Calculated properties

* LuScO3 (space group Pnma, #62): r²SCAN shifted to the HSE06 gap long-wavelength refractive index 2.01, electronic contribution to the dielectric constant 4.06, refractive index at 589 nm 2.05, birefringence in the long-wavelength limit 0.048, Δn at 589 nm 0.050, Abbe number 46